Computed values

We ran HSE06 on Al substituting for Zn (site 2 of 4) in Hf3VZn8 (Cm) (1 in 24) and found that its density of states within about 0.4 eV of the Fermi level is 0.349 states/eV per atom, its spin polarisation near the Fermi level is -2.23 %, its net spin moment of the cell is 4.134 μB and its largest spin moment on one atom is 2.866 μB.
When TiVGe (I4/mmm) is calculated with revTPSS, the net magnetic moment is 0.00 μB/atom.
When beta-chromic arsenate is calculated with r²SCAN+U, the quadrupole coupling size (As) is 41.4 MHz and the highest NQR line (As) is 21.4 MHz.
When HfFeIrZn (F-43m) (on the lattice of TiFeIrZn) is calculated with LDA (remark: without LO-TO splitting), the highest zone-center phonon frequency is 243 cm-1.